{"formula": "TeCl", "sg": "C2/m", "xc": "r2SCAN+D3(BJ)-ATM", "unit cell volume [Å³]": 478.3, "number of formula units Z": 8, "volume per atom [Å³]": 29.89}
{"formula": "Mg4NbS3O2", "sg": "Cm", "xc": "r2SCAN", "unit cell volume (Z = 2) [Å³]": 291.6}
{"formula": "PbGe3", "sg": "Cmcm", "xc": "PET-MAD-S 1.6 (machine-learned potential)", "unit cell volume [Å³]": 440.4, "number of atoms in the cell": 16}
{"formula": "Mo2RhAl", "sg": "P4/mmm", "xc": "r2SCAN", "unit cell volume [Å³]": 59.07, "number of atoms in the cell": 4}
{"formula": "Sc3RhAl3Si2", "sg": "P-62m", "xc": "r2SCAN", "unit cell volume [Å³]": 152.6, "number of formula units Z": 1}
{"formula": "Cs3RbCd2Sn2Te8", "sg": "P222", "xc": "r2SCAN", "unit cell volume [Å³]": 637.7, "number of formula units Z": 1}
{"formula": "rhombohedral Sb2Te3", "sg": "R-3m", "xc": "r2SCAN+D4", "unit cell volume (hexagonal axes) [Å³]": 496.6, "number of formula units Z": 3}
{"formula": "NaNb(BO3)2", "sg": "R-3", "xc": "r2SCAN", "unit cell volume (hexagonal axes, 30 atoms) [Å³]": 328.2}
{"formula": "TiW2CN2", "sg": "P-6m2", "xc": "PET-OMat-S (machine-learned potential)", "unit cell volume [Å³]": 61.56, "number of formula units Z": 1, "volume per atom [Å³]": 10.26}
{"formula": "Ti5Mo3", "sg": "Im-3m", "xc": "r2SCAN+rVV10", "unit cell volume (Z = 2) [Å³]": 254.4}
{"formula": "HgAlInS2Te2", "sg": "C2", "xc": "r2SCAN", "unit cell volume (Z = 2) [Å³]": 416.7}
{"formula": "BaFe10Ge5", "sg": "P4/m", "xc": "r2SCAN", "unit cell volume [Å³]": 244.3, "number of formula units Z": 1}
{"formula": "LaAsTe", "sg": "Pnma", "xc": "r2SCAN+rVV10", "unit cell volume (12 atoms) [Å³]": 341.5, "volume per atom [Å³]": 28.46}
{"formula": "SnGe2Si2C", "sg": "Cm", "xc": "PBEsol", "unit cell volume (Z = 2) [Å³]": 226.8}
{"formula": "epsilon-titanium hydride", "sg": "I4/mmm", "xc": "PET-OMAD-S (machine-learned potential)", "unit cell volume [Å³]": 41.71, "number of formula units Z": 2, "volume per atom [Å³]": 6.952}
{"formula": "TlW6Br9Cl4", "sg": "Imm2", "xc": "r2SCAN+rVV10", "unit cell volume (Z = 2) [Å³]": 1121}
{"formula": "CO2", "sg": "P42/mnm", "xc": "PET-OMAD-S+D3(BJ) (machine-learned potential)", "unit cell volume [Å³]": 88.66, "number of formula units Z": 2}
{"formula": "ordered GeSe0.8Te0.2", "sg": "C2/m", "xc": "PET-OMat-S (machine-learned potential)", "unit cell volume [Å³]": 473.3, "number of atoms in the cell": 20}
{"formula": "Cs3KTe2Cl8I4", "sg": "P-4m2", "xc": "SevenNet-l3i5 (machine-learned potential)", "unit cell volume [Å³]": 696.1, "number of formula units Z": 1}
{"formula": "SrRh2B2", "sg": "Fddd", "xc": "r2SCAN+D3(BJ)-ATM", "unit cell volume (Z = 8) [Å³]": 598.6, "volume per atom [Å³]": 14.96}
{"formula": "CoWAs2", "sg": "P63/mmc", "xc": "r2SCAN", "unit cell volume (Z = 2) [Å³]": 118.6}
{"formula": "LaTi4Pd2", "sg": "P4/nmm", "xc": "r2SCAN", "unit cell volume [Å³]": 276.6, "number of atoms in the cell": 14, "volume per atom [Å³]": 19.76}
{"formula": "IrB", "sg": "P63/mmc", "xc": "r2SCAN+SOC", "unit cell volume (Z = 2) [Å³]": 41.67}
{"formula": "silicon (Si)", "sg": "P43212", "xc": "PBEsol", "unit cell volume [Å³]": 214.7, "number of atoms in the cell": 12}